First-principles data

Compound  Space group  Case  Method  Remark  Formation energy with Fermi level in mid gap [eV]
Br$_{4}$Li$_{2}$Mg  Cmmm, orthorhombic  zinc substitutional on lithium (ZnLi), in the growth environment that most promotes this defect  r2SCAN with HSE06 band edges  -  0.68
beta-zinc oxalate  -  vacancy on the zinc sublattice (VZn), in the growth environment that most promotes this defect  r2SCAN with HSE06 band edges  further charges may be stable  2.40